Computed values

| compound | symmetry | system | theory | remark | result |
|---|---|---|---|---|---|
| orthorhombic Y3Pt | No. 63 | - | r2SCAN | - | yttrium 4d density of states at the Fermi energy per eV per yttrium atom 1.05; platinum 5d density of states at the Fermi energy per eV per platinum atom 0.14 |
| tetragonal SrRhNiBiSb | No. 129 | [100]–[001] shear strain: +4.5% | r2SCAN | - | average nearest-neighbor distance 2.721 angstrom; shortest center-to-vertex distance in the Bi coordination polyhedron 2.666 angstrom; maximum first-shell Bi–neighbour separation r_max 2.721 angstrom |
| orthorhombic Rb2PtAs2 | No. 63 | - | r2SCAN with spin–orbit coupling | The undoped crystal's own electrons and holes change the coefficient by 10 μV/K or more up to 10¹⁹ per cm³ at 600 K and up to 10²⁰ at 900 K, and the second set's often at heavier doping and lower temperature too. Those values, of which some even have their sign reversed, hang on the gap, and on giving electrons and holes the same relaxation time. r2SCAN usually makes a gap too narrow | relaxation-time-normalized electrical conductivity of the undoped crystal parallel to the c axis at room temperature 0.00027 ×10¹⁸ per Ω m s; relaxation-time-normalized electrical conductivity of the undoped crystal parallel to the c axis at 600 K 0.18 ×10¹⁸ per Ω m s; relaxation-time-normalized electrical conductivity of the undoped crystal parallel to the c axis at 900 K 1.7 ×10¹⁸ per Ω m s |
| monoclinic Pr3Si2O7Cl3 | No. 4 | at T = 300 K | r2SCAN | - | wavenumber below which modes carry 50% of the heat in a polycrystal with 100 nm grains 47 cm⁻¹; wavenumber below which modes carry 90% of the heat in a polycrystal with 100 nm grains 225 cm⁻¹ |
| tetragonal ScPtPd2 | No. 123 | 15 GPa | r2SCAN | - | wavenumber of the lowest-lying optical phonon at the Brillouin zone centre (negative if imaginary) 145.0 cm⁻¹ |
| monoclinic Sr2GaSiP | No. 11 | Sr-site vacancy, Wyckoff 2e, x = 0.18, y = 0.25, z = 0.4 | HSE06 | further charges may be stable | ε(2-/0) − Ev 0.39 eV; Ec − ε(2-/0) 0.05 eV |
| WTe2 | - | Se substituting for Te in a sheet, 4.17% Se | HISS+SOC | - | E_vac − E_CBM 3.51 eV |
| rock-salt CaO | Fm-3m | Na on Ca's site | r2SCAN with HSE06 band edges | further charges may be stable | ε(1-/0) − Ev 0.81 eV; Ec − ε(1-/0) 4.50 eV |
| monoclinic BiTiSe2 | No. 13 | - | r2SCAN | - | product of resistivity and electron mean free path along the least favourable axis 26.4 ×10⁻¹⁶ Ω m² |
| monoclinic Ca4Mg3Ir2 | No. 12 | - | r2SCAN | - | real dielectric function ε1(633 nm) -5.7; dielectric loss factor ε″ at 633 nm wavelength 11 |
| rhombohedral La2CoAlO6 | No. 148 | electron transport | r2SCAN+U with spin–orbit coupling | - | maximum PF/τ at room temperature 14 ×10¹⁰ W/(m K² s); maximum PF/τ at 600 K 32 ×10¹⁰ W/(m K² s); maximum PF/τ at 900 K 44 ×10¹⁰ W/(m K² s) |
| tetragonal Ca2Sc2Bi2S | No. 139 | - | r2SCAN+rVV10 | - | mean atoms-in-molecules (AIM) basin volume for Ca 16.3 Å^3; mean atoms-in-molecules (AIM) basin volume for Sc 12.8 Å^3; mean atoms-in-molecules (AIM) basin volume for Bi 53.8 Å^3; mean atoms-in-molecules (AIM) basin volume for S 25.0 Å^3 |
| wurtzite BP | P63mc | electrons | r2SCAN with spin–orbit coupling | - | Seebeck coefficient at 600 K and a carrier concentration of 1e+18 cm⁻³ -550 μV/K; Seebeck coefficient at 600 K and a carrier concentration of 1e+19 cm⁻³ -356 μV/K; Seebeck coefficient at 600 K and a carrier concentration of 1e+20 cm⁻³ -194 μV/K; Seebeck coefficient at 600 K and a carrier concentration of 1e+21 cm⁻³ -86 μV/K |
| LiLaPdSn | F-43m | - | r2SCAN | - | hull distance 0.0 meV per atom; cohesion energy 4.02 eV per atom; crystallographic density Dx 7.31 g cm⁻³; E_form (SOC) -0.802 eV per atom |
| Cs6PaO6 | R-3 | - | r2SCAN+rVV10 | - | nearest-neighbour bond length d(Pa–O) 2.17 angstrom; nearest-neighbour bond length d(Cs–O) 2.83 angstrom |
| Hf6NiPt | Pm-3 | - | PET-OMat-S (machine-learned potential) | - | polycrystalline longitudinal sound velocity 3.363 km s⁻¹; transverse sound velocity vt of the polycrystalline aggregate 1.389 km s⁻¹; ΘD (elastic) 174.0 K |
| Cs2BiF6 | Fm-3m | - | PBEsol | - | ν_VRH 0.342; polycrystalline longitudinal sound velocity 1.890 km s⁻¹; transverse sound velocity vt of the polycrystalline aggregate 0.926 km s⁻¹; ΘD (elastic) 109.8 K |
| tetragonal Y2RhAl4Ge2 | No. 139 | - | r2SCAN | - | L* 72; a* coordinate in CIELAB color space 0.00; yellowness (b*) -3; C*ab 3 |
| triclinic Lu3Y5O12 | No. 1 | - | r2SCAN | - | elastic shear modulus 69.1 GPa; modulus of elasticity 180 GPa; Poisson ratio 0.31; crystallographic density Dx 6.64 g cm⁻³; B 155 GPa; universal elastic anisotropy index 0.10 |
| orthorhombic C2H2BrN3 | No. 61 | - | r2SCAN+rVV10 | - | a-axis hole mass mh,a 2.5 mₑ; hole effective mass along the c axis 3.3 mₑ; hole effective mass along b 14 mₑ |
| orthorhombic La3Au3Zn8 | No. 71 | - | r2SCAN | - | L* 83; a* coordinate in CIELAB color space 1; yellowness (b*) 0.00; C*ab 1 |
| orthorhombic La6Ag5In | No. 65 | - | r2SCAN | - | ΔHf -0.32 eV per atom |
| tetragonal YPd12In3 | No. 123 | - | r2SCAN | - | mean imaginary dielectric constant ε₂ due to interband transitions at wavelengths of 800 to 2500 nm 35 |
| trigonal Ta3VCr8 | No. 156 | - | r2SCAN | - | mean Bader effective charge QB of Ta 0.71 e; mean Bader effective charge QB of V 0.88 e; mean Bader effective charge QB of Cr -0.37 e |